First-principles data

| Formula | Symmetry | Method | Remark | Conventional cell volume (32 atoms) [Å³] | Volume per atom [Å³] |
|---|---|---|---|---|---|
| Cr2Co2NiPt3 | Fmmm | r2SCAN | doubtful: the cell isn't fully relaxed | 427.6 | 13.36 |